Simulation summary

We ran HSE06 on Si<sub>5</sub>Ge<sub>6</sub>C [Pm, No. 6] and found that its volume of the conventional unit cell is 235.6 Å³ and its number of formula units Z is 1.
When Sr<sub>2</sub>IrGa [Amm2, No. 38] is calculated with r2SCAN, the unit cell volume is 226.7 Å³ and the number of formula units Z is 2.
When NaTl<sub>2</sub>MoF<sub>6</sub> [Fm-3m, No. 225] is calculated with r2SCAN+U, the conventional cell volume (Z = 4) is 639.6 Å³ and the volume per atom is 15.99 Å³.
When spinel Li<sub>2</sub>ZnCl<sub>4</sub> is calculated with r2SCAN, the unit-cell volume (56 atoms) is 1098 Å³ and the volume per atom is 19.61 Å³.
We ran r2SCAN on Hg2Mg4Se5Te [P3m1] and found that its conventional cell volume (Z = 1) is 339.9 Å³.
We ran HSE06 on BaThS3 [Cmcm] and found that its unit cell volume (20 atoms) is 576.8 Å³.
When ordered In<sub>0.75</sub>Ga<sub>0.25</sub>P [P-43m, No. 215] is calculated with PBE, the cell volume V is 199.6 Å³ and the number of atoms in the cell is 8.
We ran SevenNet-0 (machine-learned potential) on YSnSbO<sub>6</sub> [P-31m, No. 162] and found that its unit cell volume (Z = 2) is 248.4 Å³.
When Li<sub>3</sub>Mn<sub>2</sub>Ni<sub>5</sub>O<sub>12</sub> [C2, No. 5] is calculated with PBE+U, the cell volume V (Z = 2) is 419.3 Å³.
When zinc-blende GaAs [F-43m] is calculated with PBEsol, the cell volume (8 atoms) is 181.4 Å³.
We ran r2SCAN on NdCoIn<sub>5</sub> [P4/mmm, No. 123] and found that its cell volume is 158.8 Å³ and its number of atoms in the cell is 7.
When Hg<sub>5</sub>Se<sub>4</sub>Te [I-4m2, No. 119] is calculated with PET-OMAD-S (machine-learned potential), the unit-cell volume is 599.3 Å³ and the number of formula units Z is 2.
We ran PET-MAD-S 1.6 (machine-learned potential) on KGaTe2 [C2/m] and found that its conventional cell volume (Z = 2) is 249.0 Å³ and its volume per atom is 31.12 Å³.
When C<sub>10</sub>H<sub>2</sub>F<sub>4</sub>O<sub>2</sub>S [P-1, No. 2] is calculated with HSE06+D3, the cell volume (38 atoms) is 459.7 Å³.
We ran PBEsol on Ti<sub>3</sub>Ni<sub>2</sub>PdGe<sub>3</sub> [Amm2, No. 38] and found that its unit cell volume is 253.3 Å³ and its number of formula units Z is 2.
When V<sub>2</sub>MoGe<sub>2</sub> [P4/mbm, No. 127] is calculated with HSEsol, the volume of the unit cell (10 atoms) is 138.1 Å³.
When ScNiGa [P-62m, No. 189] is calculated with SevenNet-l3i5 (machine-learned potential), the conventional cell volume is 142.0 Å³ and the number of formula units Z is 3.
We ran r2SCANh on B20 CoSi [P213] and found that its volume of the conventional unit cell is 82.88 Å³ and its number of formula units Z is 4.
When ZrPdTe<sub>2</sub>S<sub>2</sub> [P2/m, No. 10] is calculated with PET-OMat-S (machine-learned potential), the unit-cell volume is 145.4 Å³, the number of atoms in the cell is 6 and the volume per atom is 24.23 Å³.
We ran r2SCAN+U on Ba<sub>2</sub>CoF<sub>6</sub> [Cmce, No. 64] and found that its unit cell volume is 603.7 Å³ and its number of atoms in the cell is 36.
We ran r2SCAN on LaAl<sub>3</sub>S<sub>6</sub> [R3, No. 146] and found that its unit cell volume (hexagonal axes, Z = 3) is 583.0 Å³ and its volume per atom is 19.43 Å³.
When ordered In<sub>0.5</sub>Ga<sub>0.5</sub>Se [P3m1, No. 156] is calculated with HSE06+D3, the cell volume is 219.4 Å³ and the number of atoms in the cell is 8.
When LuCuMg<sub>3</sub>S<sub>5</sub> [Cmcm, No. 63] is calculated with r2SCAN, the unit cell volume is 720.0 Å³ and the number of atoms in the cell is 40.
When LiYNiSi [F-43m, No. 216] is calculated with AM05, the conventional cell volume is 234.0 Å³ and the number of atoms in the cell is 16.
When Zr<sub>3</sub>TaC<sub>4</sub> [Cmmm, No. 65] is calculated with r2SCAN+SOC, the volume of the conventional unit cell is 199.8 Å³ and the number of atoms in the cell is 16.
We ran MACE-MPA-0 (machine-learned potential) on Fe2Ni [C2/m] and found that its unit cell volume is 138.7 Å³ and its number of formula units Z is 4.
We ran PBEsol on V<sub>2</sub>O<sub>3</sub> [C2/m, No. 12] and found that its volume of the unit cell is 183.2 Å³ and its number of atoms in the cell is 20.
We ran HSE06 on Ag<sub>2</sub>GaBS<sub>4</sub> [C2, No. 5] and found that its unit cell volume is 301.3 Å³ and its number of formula units Z is 2.
When Ta<sub>2</sub>VN<sub>3</sub> [P-6, No. 174] is calculated with MACE-MPA-0 (machine-learned potential), the volume of the conventional unit cell is 62.90 Å³, the number of atoms in the cell is 6 and the volume per atom is 10.48 Å³.
We ran SevenNet-l3i5 (machine-learned potential) on Ge3Sn4Si [Cm] and found that its unit cell volume is 458.6 Å³ and its number of formula units Z is 2.
When Nb<sub>4</sub>ZnSiC<sub>2</sub> [P-6m2, No. 187] is calculated with HSEsol, the volume of the unit cell is 111.0 Å³ and the number of formula units Z is 1.
We ran PBEsol on Ag<sub>4</sub>S<sub>5</sub>O [C2, No. 5] and found that its conventional cell volume (Z = 2) is 368.8 Å³ and its volume per atom is 18.44 Å³.